Simulation summary

Crystal; Symmetry; Functional; Result
orthorhombic ZnCu2I2Cl2; Cmm2, No. 35; PBEsol; unit cell volume (14 atoms) 355.2 Å³
half-Heusler FeTaSb; -; r²SCAN; "unit cell volume 207.5 Å³; number of atoms in the cell 12; volume per atom 17.29 Å³"
tetragonal CuFe2Zr3; P4/mmm, No. 123; r²SCAN+rVV10; unit cell volume (Z = 1) 96.56 Å³
orthorhombic In2Co; Fddd, No. 70; PBEsol; "unit cell volume 847.6 Å³; number of formula units Z 16"
trigonal Ce3SbTe2; P-3m1, No. 164; r²SCAN+rVV10; "unit cell volume 198.7 Å³; number of atoms in the cell 6; volume per atom 33.11 Å³"
TiTa6V12WS38; P3; r²SCAN; "unit cell volume 1118 Å³; number of formula units Z 1"
tetragonal InCu2AgS4; I-42m, No. 121; PBEsol; "unit cell volume (Z = 2) 319.6 Å³; volume per atom 19.97 Å³"
VMoN2; P-6m2; PET-OMAD-S (machine-learned potential); "unit cell volume 36.26 Å³; number of formula units Z 1"
hollandite Ti4KO8; -; r²SCAN; "unit cell volume 305.0 Å³; number of atoms in the cell 26"
tetragonal Al4IrLaSi2; P4/mmm, No. 123; r²SCAN; unit cell volume (8 atoms) 146.2 Å³
orthorhombic Ga5Ba2Ge; Cmcm, No. 63; r²SCAN; unit cell volume (Z = 4) 801.0 Å³
rhombohedral Bi4S3; R-3m, No. 166; rVV10; "unit cell volume (hexagonal axes) 1239 Å³; number of formula units Z 6"